{"formula": "Ra2NiPdH6", "sg": "I4mm", "xc": "r²SCAN", "D_calc [g/cc]": 7.36, "E_coh [eV/atom]": 3.01}
{"formula": "CrFe2Pt", "sg": "P4/mmm", "xc": "r²SCAN", "D_calc [g/cc]": 11.31, "E_hull (compound itself excluded from the hull) [meV atom⁻¹]": 22, "E_coh [eV/atom]": 4.84, "Fermi-level density of states [per eV per atom]": 0.36}
{"formula": "Sc2RhZn3", "sg": "R-3m", "xc": "r²SCAN", "D_calc [g/cc]": 6.63, "E_coh [eV/atom]": 3.55, "Fermi-level density of states [per eV per atom]": 0.698}
{"formula": "BaTl", "sg": "Pm-3m", "xc": "r²SCAN", "D_calc [g/cc]": 7.32, "E_coh [eV/atom]": 2.57}
{"formula": "Rb3Bi2F9", "sg": "P-3m1", "xc": "r²SCAN", "D_calc [g/cc]": 4.56, "E_hull (compound itself excluded from the hull) [meV atom⁻¹]": 113, "E_coh [eV/atom]": 3.74}
{"formula": "TlTe (thallium monotelluride)", "sg": "I4/mcm", "xc": "r2SCAN+rVV10", "D_calc [g/cc]": 8.46, "E_hull (compound itself excluded from the hull) [meV atom⁻¹]": -2, "E_coh [eV/atom]": 2.70, "Fermi-level density of states [per eV per atom]": 0.29, "expt.": "density = 8.42 g/cm³ (tetragonal)"}
{"formula": "SrAu2O4", "sg": "I4_1/a", "xc": "r²SCAN", "D_calc [g/cc]": 9.21, "E_hull (compound itself excluded from the hull) [meV atom⁻¹]": -220, "E_coh [eV/atom]": 4.10}
{"formula": "LaBi2", "sg": "Cmcm", "xc": "r2SCAN+rVV10", "D_calc [g/cc]": 9.68, "E_hull (compound itself excluded from the hull) [meV atom⁻¹]": -6, "E_coh [eV/atom]": 3.98, "Fermi-level density of states [per eV per atom]": 0.43}